DFT results

According to Boltzmann equation in PET-MAD, on a structure that the potential relaxed and DFT didn't, Ag2CdSiS4 (I-4) (temperature: 300) has a relative coherence contribution to the lattice thermal conductivity at room temperature (BTE, machine-learned potential) of 28.69 %, a MLIP-BTE ratio of four-phonon to total scattering for heat-conducting modes at room temperature of 30.5 %, a MLIP-BTE mean free path Λ50 at 50% thermal conductivity accumulation at room temperature of 5.5 nm, a κph(300 K) along a from Boltzmann transport with a machine-learned force field of 0.52 W/mK, a lattice thermal conductivity along the b axis at room temperature from the Boltzmann transport equation with a machine-learning potential of 0.52 W/mK and a c-axis phonon thermal conductivity κph at room temperature (Boltzmann transport equation, MLFF) of 0.46 W/mK.

According to Boltzmann equation in PET-MAD, on a structure that the potential relaxed and DFT didn't, CdInPS (P3m1) (temperature: 300) has a relative coherence contribution to the lattice thermal conductivity at room temperature (BTE, machine-learned potential) of 0.57 %, a MLIP-BTE ratio of four-phonon to total scattering for heat-conducting modes at room temperature of 20.1 %, a MLIP-BTE mean free path Λ50 at 50% thermal conductivity accumulation at room temperature of 151.2 nm, a κph(300 K) along a from Boltzmann transport with a machine-learned force field of 15.80 W/mK, a lattice thermal conductivity along the b axis at room temperature from the Boltzmann transport equation with a machine-learning potential of 15.80 W/mK and a c-axis phonon thermal conductivity κph at room temperature (Boltzmann transport equation, MLFF) of 10.95 W/mK.

At the Boltzmann equation in PET-MAD, on a structure that the potential relaxed and DFT didn't level, ScAuS2 (R-3m, No. 166) (temperature: 300, grain: 20) shows a relative coherence contribution to the lattice thermal conductivity at room temperature (BTE, machine-learned potential) of 1.06 %, a MLIP-BTE ratio of four-phonon to total scattering for heat-conducting modes at room temperature of 14.1 %, a MLIP-BTE mean free path Λ50 at 50% thermal conductivity accumulation at room temperature of 35.3 nm, a κph(300 K) along a from Boltzmann transport with a machine-learned force field of 7.90 W/mK, a lattice thermal conductivity along the b axis at room temperature from the Boltzmann transport equation with a machine-learning potential of 7.90 W/mK and a c-axis phonon thermal conductivity κph at room temperature (Boltzmann transport equation, MLFF) of 10.06 W/mK.

At the Boltzmann equation in PET-MAD, on a structure that the potential relaxed and DFT didn't level, CaBa2Sb2 (P21/c, No. 14) (temperature: 300) shows a relative coherence contribution to the lattice thermal conductivity at room temperature (BTE, machine-learned potential) of 20.02 %, a MLIP-BTE ratio of four-phonon to total scattering for heat-conducting modes at room temperature of 11.4 %, a MLIP-BTE mean free path Λ50 at 50% thermal conductivity accumulation at room temperature of 12.2 nm, a κph(300 K) along a from Boltzmann transport with a machine-learned force field of 0.72 W/mK, a lattice thermal conductivity along the b axis at room temperature from the Boltzmann transport equation with a machine-learning potential of 0.58 W/mK and a c-axis phonon thermal conductivity κph at room temperature (Boltzmann transport equation, MLFF) of 0.70 W/mK.

According to Boltzmann equation in PET-MAD, on a structure that the potential relaxed and DFT didn't, GaIn3LiP3TeS (Imm2, No. 44) (temperature: 300) has a relative coherence contribution to the lattice thermal conductivity at room temperature (BTE, machine-learned potential) of 0.37 %, a MLIP-BTE ratio of four-phonon to total scattering for heat-conducting modes at room temperature of 16.3 %, a MLIP-BTE mean free path Λ50 at 50% thermal conductivity accumulation at room temperature of 142.5 nm, a κph(300 K) along a from Boltzmann transport with a machine-learned force field of 20.73 W/mK, a lattice thermal conductivity along the b axis at room temperature from the Boltzmann transport equation with a machine-learning potential of 19.65 W/mK and a c-axis phonon thermal conductivity κph at room temperature (Boltzmann transport equation, MLFF) of 6.17 W/mK.

According to Boltzmann equation in PET-MAD, on a structure that the potential relaxed and DFT didn't, Zn2Al2S5 (C2) (temperature: 300, grain: 20) has a relative coherence contribution to the lattice thermal conductivity at room temperature (BTE, machine-learned potential) of 1.02 %, a MLIP-BTE ratio of four-phonon to total scattering for heat-conducting modes at room temperature of 5.3 %, a MLIP-BTE mean free path Λ50 at 50% thermal conductivity accumulation at room temperature of 172.9 nm, a κph(300 K) along a from Boltzmann transport with a machine-learned force field of 9.67 W/mK, a lattice thermal conductivity along the b axis at room temperature from the Boltzmann transport equation with a machine-learning potential of 7.92 W/mK and a c-axis phonon thermal conductivity κph at room temperature (Boltzmann transport equation, MLFF) of 9.26 W/mK.

At the Boltzmann equation in PET-MAD, on a structure that the potential relaxed and DFT didn't level, MgTiTeO6 (P42nm) (temperature: 300) shows a relative coherence contribution to the lattice thermal conductivity at room temperature (BTE, machine-learned potential) of 3.65 %, a MLIP-BTE ratio of four-phonon to total scattering for heat-conducting modes at room temperature of 2.7 %, a MLIP-BTE mean free path Λ50 at 50% thermal conductivity accumulation at room temperature of 59.1 nm, a κph(300 K) along a from Boltzmann transport with a machine-learned force field of 13.31 W/mK, a lattice thermal conductivity along the b axis at room temperature from the Boltzmann transport equation with a machine-learning potential of 13.31 W/mK and a c-axis phonon thermal conductivity κph at room temperature (Boltzmann transport equation, MLFF) of 13.56 W/mK.

According to Boltzmann equation in PET-MAD, on a structure that the potential relaxed and DFT didn't, CuBaCsO2 (Pnma, No. 62) (temperature: 300) has a relative coherence contribution to the lattice thermal conductivity at room temperature (BTE, machine-learned potential) of 11.46 %, a MLIP-BTE ratio of four-phonon to total scattering for heat-conducting modes at room temperature of 9.2 %, a MLIP-BTE mean free path Λ50 at 50% thermal conductivity accumulation at room temperature of 19.1 nm, a κph(300 K) along a from Boltzmann transport with a machine-learned force field of 1.60 W/mK, a lattice thermal conductivity along the b axis at room temperature from the Boltzmann transport equation with a machine-learning potential of 2.05 W/mK and a c-axis phonon thermal conductivity κph at room temperature (Boltzmann transport equation, MLFF) of 1.84 W/mK.

At the Boltzmann equation in PET-MAD, on a structure that the potential relaxed and DFT didn't level, Ga2CdO4 (R3m, No. 160) (temperature: 300) shows a relative coherence contribution to the lattice thermal conductivity at room temperature (BTE, machine-learned potential) of 28.00 %, a MLIP-BTE ratio of four-phonon to total scattering for heat-conducting modes at room temperature of 13.0 %, a MLIP-BTE mean free path Λ50 at 50% thermal conductivity accumulation at room temperature of 4.9 nm, a κph(300 K) along a from Boltzmann transport with a machine-learned force field of 1.81 W/mK, a lattice thermal conductivity along the b axis at room temperature from the Boltzmann transport equation with a machine-learning potential of 1.81 W/mK and a c-axis phonon thermal conductivity κph at room temperature (Boltzmann transport equation, MLFF) of 2.22 W/mK.